formula	space group	case	functional	remark	result
Ti4MoNi3	Im-3m	-	r²SCAN	the magnetic order is undecided	largest atomic magnetic moment 0.26 μB; μ_0M_s 0.14 T; absolute spin polarisation at the Fermi level 23 %; min(E<sub>non</sub>-FM) − E<sub>FM</sub> 2 meV per magnetic atom
Ba<sub>2</sub>BiCmO<sub>6</sub>	P2<sub>1</sub>/c, monoclinic	-	r²SCAN	-	number of electrons in occupied 5p states per Ba atom 5.9; centre of gravity of the occupied Ba 5p states with respect to the top of the valence band -11.89 eV; number of electrons in occupied 6s states per Bi atom 1.0; centre of gravity of the occupied Bi 6s states with respect to the top of the valence band -9.41 eV; number of electrons in occupied 6p states per Bi atom 1.1; centre of gravity of the occupied Bi 6p states with respect to the top of the valence band -4.81 eV
palladium monogermanide/germanium(111) contact	-	-	r2SCAN with HSE06 band edges	-	n-type Schottky barrier height 0.688 eV; p-type Schottky barrier height -0.0355 eV
Ir<sub>3</sub>Mo<sub>2</sub>B<sub>5</sub>	Imm2, orthorhombic	neutral C<sub>i</sub> defect, 50-atom simulation cell, with respect to the elemental phases	r²SCAN	-	defect formation enthalpy ΔH<sub>f</sub> 3.44 eV
Pr<sub>3</sub>La	I4/mmm, tetragonal	-	r²SCAN	-	G 11 GPa; Young's modulus E 30 GPa
inverse spinel Zn2SnO4	Imma	-	r²SCAN	-	elastic constant C<sub>11</sub> 234 GPa; elastic constant C<sub>12</sub> 93.7 GPa; elastic constant C<sub>13</sub> 131 GPa; elastic constant C<sub>22</sub> 316 GPa; elastic constant C<sub>23</sub> 134 GPa; elastic constant C<sub>33</sub> 213 GPa
KThCl5	C2/c	-	r2SCAN+rVV10	-	zz component of the K electric-field-gradient tensor in its principal axis system -1.15 ×10²¹ V/m²; potassium electric field gradient (EFG) asymmetry parameter 0.60; abs(C<sub>Q</sub>) for K 1.67 MHz; position of the highest-frequency peak in the potassium NQR spectrum 0.885 MHz; zz component of the Th electric-field-gradient tensor in its principal axis system 39.2 ×10²¹ V/m²; thorium electric field gradient (EFG) asymmetry parameter 0.30
NiGe(212) film on Ge(001) substrate, Pt on the Ni site at the interface	-	impurity sheet density 1.55×10¹⁴ cm⁻²	HSE	the contact is strongly strained; an idealized interface; the same calculation in r2SCAN failed its lab check	energy for Ni-site substitution in the second NiGe atomic layer with respect to the main interfacial site 0.00 eV; site energy for Ni-site substitution in the third atomic plane of NiGe (referenced to the main interfacial site) 0.07 eV; substitutional impurity energy on the nickel site in the bulk region of NiGe, referenced to the principal interface site 0.15 eV
Ce<sub>2</sub>KS<sub>6</sub>	Immm, orthorhombic	-	r2SCAN+rVV10	-	degree of spin polarization of the current 100 %
layered antiperovskite Li7O2Br3	I4/mmm	-	r²SCAN	-	m<sub>e</sub>* (DOS) 0.47 mₑ; effective density of states in the conduction band at room temperature 8.1e+18 cm^-3; gap to the next-higher conduction band 1.11 eV; hole eff. mass 2.4 mₑ; hole density-of-states effective mass 6.4 mₑ; effective density of states in the valence band at room temperature 4e+20 cm^-3
Ni<sub>4</sub>YGe<sub>2</sub>	P4<sub>2</sub>/mnm, tetragonal	-	r²SCAN	-	calculated energy band gap 0.00 eV
pyrite-type PdN<sub>2</sub>	Pa-3, cubic	electrons in the conduction band	HSE06 + spin-orbit coupling	-	Seebeck coefficient at 900 K and a carrier concentration of 1e+18 cm⁻³ 5 uV/K; Seebeck coefficient at 900 K and a carrier concentration of 1e+19 cm⁻³ -1 uV/K; Seebeck coefficient at 900 K and a carrier concentration of 1e+20 cm⁻³ -55 uV/K; Seebeck coefficient at 900 K and a carrier concentration of 1e+21 cm⁻³ -110 uV/K
AlPtMo<sub>6</sub>	P-4m2, tetragonal	neutral V<sub>Pt</sub> defect, 32-atom simulation cell, with respect to the elemental phases	r2SCAN+SOC	doubtful: it includes the strain energy of another functional's geometry	defect formation enthalpy ΔH<sub>f</sub> 3.55 eV
Zn<sub>4</sub>CuMg	Pmma, orthorhombic	-	r²SCAN	-	interband imaginary permittivity ε″ at 3 eV 12; interband imaginary permittivity ε″ at 5 eV 2.9
Al<sub>2</sub>NiCo	P4/mmm, tetragonal	-	r²SCAN	-	cell volume per atom 11.5 Å3/atom
C40 NbSi<sub>2</sub>	P6<sub>4</sub>22, hexagonal	-	r²SCAN	-	d<sub>NN</sub>(Si–Si) 2.56 Å; nearest-neighbour Nb–Si distance 2.61 Å